CaIr2P (I41/amd) by r2SCAN -> ħω_p 1.66 eV, √⟨v_F²⟩ 2.96 ×10⁵ m/s, bulk resistivity × electron mean free path 55.3 ×10⁻¹⁶ Ω m², min. plasma freq. 1.58 eV, maximum Drude plasma frequency 1.82 eV, product of resistivity and electron mean free path along the most favourable axis 50.0 ×10⁻¹⁶ Ω m²
La₂PdCu₃Sn₄ (P4̄m2) by r2SCAN -> ħω_p 4.28 eV, √⟨v_F²⟩ 5.89 ×10⁵ m/s, bulk resistivity × electron mean free path 16.7 ×10⁻¹⁶ Ω m², min. plasma freq. 3.49 eV, maximum Drude plasma frequency 4.62 eV, product of resistivity and electron mean free path along the most favourable axis 14.4 ×10⁻¹⁶ Ω m²
V₂Pd₃Pt (Pmm2) by r2SCAN -> ħω_p 3.41 eV, √⟨v_F²⟩ 3.23 ×10⁵ m/s, bulk resistivity × electron mean free path 15.4 ×10⁻¹⁶ Ω m², min. plasma freq. 2.72 eV, maximum Drude plasma frequency 3.95 eV, product of resistivity and electron mean free path along the most favourable axis 13.7 ×10⁻¹⁶ Ω m²
Mg₄PtSi₂ (R3̄m) by r2SCAN -> ħω_p 4.56 eV, √⟨v_F²⟩ 6.59 ×10⁵ m/s, bulk resistivity × electron mean free path 16.2 ×10⁻¹⁶ Ω m², min. plasma freq. 3.99 eV, maximum Drude plasma frequency 4.81 eV, product of resistivity and electron mean free path along the most favourable axis 14.9 ×10⁻¹⁶ Ω m²